First-principles data

We ran rev-vdW-DF2 on NaTbSe2 in R-3m and found that its volume of the unit cell (hexagonal axes, Z = 3) is 305.9 Å³.
When thallium tetrathiophosphate (Tl3PS4) in R3m is calculated with r²SCAN, the volume of the unit cell (hexagonal axes, Z = 3) is 632.4 Å³.
When Ni8PdAu3 in P-6m2 is calculated with PBEsol, the volume of the unit cell (12 atoms) is 152.4 Å³.
We ran r²SCAN on KCl4F5 in I4/m and found that its volume of the unit cell is 423.0 Å³ and its number of atoms in the cell is 20.
We ran r2SCAN+rVV10 on CsTc3Se4Br2 in P2_1/c and found that its volume of the unit cell (Z = 4) is 1092 Å³.
When Ca3Rh2Zn in R-3c is calculated with r²SCAN, the volume of the unit cell (hexagonal axes, Z = 6) is 869.4 Å³ and the volume per atom is 24.15 Å³.
When CsRbLi2Br3Cl in Amm2 is calculated with HSE06, the volume of the unit cell is 520.1 Å³, the number of formula units Z is 2 and the volume per atom is 32.51 Å³.
We ran MACE-MPA-0 (machine-learned potential) on Cs2CoSe2 in Ibam (remark: not the ground state) and found that its volume of the unit cell is 729.2 Å³ and its number of atoms in the cell is 20.